Computed values

monoclinic Li₂S₈Zr₅ [#12] by r2SCAN meta-GGA => volume of the conventional unit cell (30 atoms) 555.3 Å³, volume per atom 18.51 Å³
monoclinic CoNiV₁₀ [#12] by r2SCAN meta-GGA => volume of the unit cell 303.2 Å³, number of formula units Z 2
Cd2Zn5S5Te2 [R3m] by PET-OMat-S (machine-learned potential) => unit cell volume (hexagonal axes) 1028 Å³, number of atoms in the cell 42, volume per atom 24.48 Å³
tetragonal BaMg₂N₂ [#139] by r2SCAN+rVV10 => unit cell volume 156.2 Å³, number of atoms in the cell 10, volume per atom 15.62 Å³
orthorhombic Ga₂InPd₃Rh₃Zn₃ [#35] by optPBE-vdW => conventional cell volume (Z = 2) 358.5 Å³, volume per atom 14.94 Å³
tetragonal Hg₃Na₂Zr [#123] by r2SCAN meta-GGA => volume of the unit cell 139.8 Å³, number of atoms in the cell 6
TiWC2 [P63/mmc] by r2SCAN meta-GGA => unit cell volume 80.88 Å³, number of atoms in the cell 8, volume per atom 10.11 Å³
tetragonal As₂In₆P₃Sb [#115] by PET-MAD-S 1.6 (machine-learned potential) => conventional cell volume (Z = 1) 336.3 Å³